Simulation summary

r2SCAN+rVV10 run on P63/mmc Zr3Al3C5(0001) on Cmc21 Si2N2O(010) finished: shortest distance across = 1.80 Å, interface dipole = -2.10 eV
r2SCAN+rVV10 run on R-3m B13C2(01-12) on Pmc21 AlInN2(100) [wurtzite (11-20)] finished: shortest distance across = 1.51 Å, interface dipole = 0.77 eV
r2SCAN+rVV10 run on F-43m ZnSe(100) on I-42d ZnSnP2(100), fit 2 finished: shortest distance across = 2.31 Å
r2SCAN+rVV10 run on RuSi(100) [P2_13] with a TiAlN2(001) [P4/mmm] [rock salt (100)] overlayer finished: shortest distance across = 2.13 Å, interface dipole = -2.98 eV